PtCoO2 in R-3m; PET-OMat-S (machine-learned potential); unit-cell volume (hexagonal axes, 12 atoms): 126.0 Å³
carborundum in Pmma, no. 51; MACE-MPA-0 (machine-learned potential); unit cell volume (Z = 4): 85.77 Å³
ferrous selenate in Pmn21, no. 31; PET-OMat-S (machine-learned potential) (remark: not the ground state); conventional cell volume (Z = 2): 154.2 Å³
Ti4WMn5 in P4/mmm, no. 123; PBEsol; volume of the conventional unit cell (Z = 1): 128.0 Å³
VMo3S6Se2 in Pm, no. 6; PBE+D3(BJ); unit-cell volume (12 atoms): 211.1 Å³
Rh2CoIn in I4/mmm; PBEsol; unit cell volume (8 atoms): 114.4 Å³
SrGd2O4 in Pnma; HSE06; unit cell volume: 425.3 Å³; number of atoms in the cell: 28; volume per atom: 15.19 Å³
MnFe in P4/mmm; PBEsol (remark: doubtful); unit cell volume (2 atoms): 20.16 Å³; volume per atom: 10.08 Å³
ordered Sn0.125Si0.875C in Pm, no. 6; PET-MAD-S 1.6 (machine-learned potential); volume of the unit cell: 176.6 Å³; number of atoms in the cell: 16; volume per atom: 11.04 Å³
zirconium monoarsenide in Fm-3m, no. 225; r2SCAN+rVV10; unit-cell volume (8 atoms): 161.7 Å³
Ti3Mo13 in Amm2, no. 38; r2SCAN+rVV10; conventional cell volume (32 atoms): 496.0 Å³
Cd2SeTe in P-4m2, no. 115; r2SCAN; conventional cell volume: 127.9 Å³; number of formula units Z: 1
SrMg(CO3)2 in R32; HSE06; volume of the unit cell (hexagonal axes, Z = 3): 350.4 Å³
nickelous oxide in P42/mmc, no. 131; rev-vdW-DF2; volume of the unit cell: 39.34 Å³; number of atoms in the cell: 4
SrCdSn in P63mc; PBEsol; volume of the unit cell (Z = 2): 168.0 Å³
ThNi2In2 in P21/m, no. 11; r2SCAN; unit-cell volume: 199.5 Å³; number of formula units Z: 2
tantalum(IV) carbide in F-43m, no. 216; PBE; volume of the unit cell: 112.9 Å³; number of atoms in the cell: 8
TaVO4 in P-421m, no. 113; PET-OMat-S (machine-learned potential); volume of the conventional unit cell (12 atoms): 138.3 Å³
Sr4ZnCdBi4 in Cm, no. 8; optB88-vdW; conventional cell volume: 707.8 Å³; number of atoms in the cell: 20
BaZn3S4 in P2, no. 3; r2SCAN; volume of the conventional unit cell: 196.8 Å³; number of atoms in the cell: 8; volume per atom: 24.60 Å³
Sc3GaN4 in Pmmm; rev-vdW-DF2; volume of the conventional unit cell: 87.78 Å³; number of formula units Z: 1
SnPbTe2 in P4/mmm, no. 123; HSE06; volume of the unit cell (4 atoms): 133.5 Å³
Ba3AsCl3 in Pm-3m, no. 221; r2SCAN+rVV10; unit cell volume (7 atoms): 264.5 Å³
MgIn2GeN4 in I-42m, no. 121; vdW-DF2; unit cell volume: 236.2 Å³; number of formula units Z: 2